{"formula": "tetragonal Rh₅Y₂GeB₂", "sg": "P4/mbm, #127", "xc": "r2SCAN", "Ge 4p electron count per atom (filled states)": 2.8, "centroid of the occupied Ge 4p PDOS (E_F = 0) [eV]": -3.85, "B 2p electron count per atom (filled states)": 2.4, "centroid of the occupied B 2p PDOS (E_F = 0) [eV]": -4.23}
{"formula": "orthorhombic Au₂Pd₂Sr₃Si₄", "sg": "Immm, #71", "xc": "r2SCAN", "Pd 4d electron count per atom (filled states)": 9.3, "centroid of the occupied Pd 4d PDOS (E_F = 0) [eV]": -3.85, "Au 5d electron count per atom (filled states)": 9.7, "centroid of the occupied Au 5d PDOS (E_F = 0) [eV]": -5.27, "Si 3p electron count per atom (filled states)": 3.3, "centroid of the occupied Si 3p PDOS (E_F = 0) [eV]": -2.94}
{"formula": "monoclinic Pt₂Mg₃", "sg": "C2/m, #12", "xc": "r2SCAN", "Pt 5d electron count per atom (filled states)": 9.5, "centroid of the occupied Pt 5d PDOS (E_F = 0) [eV]": -3.28}
{"formula": "Sr4Si23", "sg": "Pm-3n", "xc": "r2SCAN", "Si 3p electron count per atom (filled states)": 3.0, "centroid of the occupied Si 3p PDOS (E_F = 0) [eV]": -4.62}
{"formula": "tetragonal Bi₂CdSr", "sg": "I4/mmm, #139", "xc": "r²SCAN+rVV10", "Cd 4d electron count per atom (filled states)": 10, "centroid of the occupied Cd 4d PDOS (E_F = 0) [eV]": -9.47, "Bi 6s electron count per atom (filled states)": 1.9, "centroid of the occupied Bi 6s PDOS (E_F = 0) [eV]": -10.88, "Bi 6p electron count per atom (filled states)": 4.1, "centroid of the occupied Bi 6p PDOS (E_F = 0) [eV]": -2.30}
{"formula": "trigonal Zn₈RuSc₃", "sg": "P3m1, #156", "xc": "r2SCAN", "Sc 3d electron count per atom (filled states)": 2.2, "centroid of the occupied Sc 3d PDOS (E_F = 0) [eV]": -1.61, "Ru 4d electron count per atom (filled states)": 7.8, "centroid of the occupied Ru 4d PDOS (E_F = 0) [eV]": -1.59, "Zn 3d electron count per atom (filled states)": 9.9, "centroid of the occupied Zn 3d PDOS (E_F = 0) [eV]": -7.48}
{"formula": "hexagonal SnCuTb₃Se₇", "sg": "P6₃, #173", "xc": "r2SCAN", "Tb 5d electron count per atom (filled states)": 1.8, "Cu 3d electron count per atom (filled states)": 9.7, "occupied Cu 3d band center relative to the valence band maximum [eV]": -1.71, "Sn 5s electron count per atom (filled states)": 1.3, "occupied Sn 5s band center relative to the valence band maximum [eV]": -8.24, "Sn 5p electron count per atom (filled states)": 2.0}
{"formula": "monoclinic Au₃PtLa₃", "sg": "C2/m, #12", "xc": "r2SCAN", "La 5d electron count per atom (filled states)": 2.1, "centroid of the occupied La 5d PDOS (E_F = 0) [eV]": -2.55, "La 4f electron count per atom (filled states)": 0.2, "centroid of the occupied La 4f PDOS (E_F = 0) [eV]": -2.49, "Pt 5d electron count per atom (filled states)": 9.0, "centroid of the occupied Pt 5d PDOS (E_F = 0) [eV]": -3.33}
{"formula": "triclinic C₈H₁₄NO₇V", "sg": "P-1, #2", "xc": "r²SCAN+rVV10", "N 2p electron count per atom (filled states)": 2.4, "occupied N 2p band center relative to the valence band maximum [eV]": -5.68, "H 1s electron count per atom (filled states)": 0.6, "occupied H 1s band center relative to the valence band maximum [eV]": -4.94, "V 3d electron count per atom (filled states)": 3.0, "occupied V 3d band center relative to the valence band maximum [eV]": -3.48}
{"formula": "ZnGa2Te3Se", "sg": "P1", "xc": "r²SCAN+rVV10", "Zn 3d electron count per atom (filled states)": 10, "occupied Zn 3d band center relative to the valence band maximum [eV]": -6.93, "Ga 4s electron count per atom (filled states)": 1.1, "occupied Ga 4s band center relative to the valence band maximum [eV]": -7.08, "Ga 4p electron count per atom (filled states)": 1.9, "Te 5s electron count per atom (filled states)": 1.7}
{"formula": "shandite-type Sn₂Co₃S₂", "xc": "r2SCAN", "S 3p electron count per atom (filled states)": 4.5, "centroid of the occupied S 3p PDOS (E_F = 0) [eV]": -4.98}
{"formula": "monoclinic MoCuKCl₆", "sg": "C2/c, #15", "xc": "r²SCAN+U+rVV10", "K 3p electron count per atom (filled states)": 6.0, "occupied K 3p band center relative to the valence band maximum [eV]": -12.13, "Cu 3d electron count per atom (filled states)": 9.4, "occupied Cu 3d band center relative to the valence band maximum [eV]": -2.24, "Mo 4d electron count per atom (filled states)": 4.5, "occupied Mo 4d band center relative to the valence band maximum [eV]": -2.70}
{"formula": "orthorhombic Mo₃VNb₄", "sg": "Pmmm, #47", "xc": "r2SCAN", "Nb 4d electron count per atom (filled states)": 4.2, "centroid of the occupied Nb 4d PDOS (E_F = 0) [eV]": -2.06, "V 3d electron count per atom (filled states)": 3.8, "centroid of the occupied V 3d PDOS (E_F = 0) [eV]": -1.45, "Mo 4d electron count per atom (filled states)": 5.3, "centroid of the occupied Mo 4d PDOS (E_F = 0) [eV]": -2.00}
{"formula": "monoclinic FeC₆N₆H₄", "sg": "P2₁/c, #14", "xc": "r²SCAN+rVV10", "Fe 3d electron count per atom (filled states)": 6.8, "occupied Fe 3d band center relative to the valence band maximum [eV]": -1.58, "C 2p electron count per atom (filled states)": 2.4, "occupied C 2p band center relative to the valence band maximum [eV]": -4.00, "N 2p electron count per atom (filled states)": 3.8, "occupied N 2p band center relative to the valence band maximum [eV]": -4.31}
{"formula": "tetragonal CmPoBr", "sg": "P4/nmm, #129", "xc": "r²SCAN+rVV10", "occupation number n_6d per Cm atom": 1.9, "occupation number n_5f per Cm atom": 7.1, "center of gravity of occupied Cm 5f states relative to the valence band edge E_v [eV]": -4.07, "Po 6p electron count per atom (filled states)": 4.4, "occupied Po 6p band center relative to the valence band maximum [eV]": -2.04, "Br 4p electron count per atom (filled states)": 5.3}
{"formula": "monoclinic Ga₅Ir₂", "sg": "C2/c, #15", "xc": "r2SCAN", "Ir 5d electron count per atom (filled states)": 8.1, "centroid of the occupied Ir 5d PDOS (E_F = 0) [eV]": -3.52, "Ga 4s electron count per atom (filled states)": 1.1, "centroid of the occupied Ga 4s PDOS (E_F = 0) [eV]": -7.01, "Ga 4p electron count per atom (filled states)": 2.0, "centroid of the occupied Ga 4p PDOS (E_F = 0) [eV]": -4.55}
{"formula": "hexagonal In₆Au₄K", "sg": "P-6m2, #187", "xc": "r2SCAN", "K 3p electron count per atom (filled states)": 6.0, "centroid of the occupied K 3p PDOS (E_F = 0) [eV]": -14.85, "Au 5d electron count per atom (filled states)": 9.6, "centroid of the occupied Au 5d PDOS (E_F = 0) [eV]": -4.96, "In 5s electron count per atom (filled states)": 1.3, "centroid of the occupied In 5s PDOS (E_F = 0) [eV]": -5.29}
{"formula": "monoclinic AgPtLa₂", "sg": "P2₁/m, #11", "xc": "r2SCAN", "Ag 4d electron count per atom (filled states)": 9.7, "centroid of the occupied Ag 4d PDOS (E_F = 0) [eV]": -5.44}
{"formula": "monoclinic Bi₂Ag₂Na₃Rb", "sg": "Pm, #6", "xc": "r²SCAN+rVV10", "Rb 4p electron count per atom (filled states)": 6.0, "occupied Rb 4p band center relative to the valence band maximum [eV]": -11.68, "Ag 4d electron count per atom (filled states)": 9.9, "occupied Ag 4d band center relative to the valence band maximum [eV]": -4.15, "Bi 6s electron count per atom (filled states)": 1.8, "occupied Bi 6s band center relative to the valence band maximum [eV]": -10.01}
{"formula": "hexagonal Au₃LiNa₂", "sg": "P6₃/mmc, #194", "xc": "r2SCAN", "Au 5d electron count per atom (filled states)": 9.8, "centroid of the occupied Au 5d PDOS (E_F = 0) [eV]": -4.60}
{"formula": "orthorhombic Sn₂Zn₃La₃", "sg": "Cmcm, #63", "xc": "r2SCAN", "La 5d electron count per atom (filled states)": 2.3, "centroid of the occupied La 5d PDOS (E_F = 0) [eV]": -1.60, "La 4f electron count per atom (filled states)": 0.1, "centroid of the occupied La 4f PDOS (E_F = 0) [eV]": -1.26, "Zn 3d electron count per atom (filled states)": 9.9, "centroid of the occupied Zn 3d PDOS (E_F = 0) [eV]": -7.19}
{"formula": "tetragonal Pd₃MgBa₂As₄", "sg": "P-4m2, #115", "xc": "r2SCAN", "As 4p electron count per atom (filled states)": 4.1, "centroid of the occupied As 4p PDOS (E_F = 0) [eV]": -3.00}
{"formula": "triclinic C₁₃H₇ClF₃NO₂S", "sg": "P-1, #2", "xc": "r²SCAN+rVV10", "C 2p electron count per atom (filled states)": 2.7, "occupied C 2p band center relative to the valence band maximum [eV]": -4.99, "H 1s electron count per atom (filled states)": 0.7, "occupied H 1s band center relative to the valence band maximum [eV]": -5.77, "O 2p electron count per atom (filled states)": 4.4, "occupied O 2p band center relative to the valence band maximum [eV]": -3.64}
{"formula": "monoclinic Ti₂PdAgF₁₁", "sg": "C2/m, #12", "xc": "r2SCAN", "F 2p electron count per atom (filled states)": 5.5, "occupied F 2p band center relative to the valence band maximum [eV]": -4.65}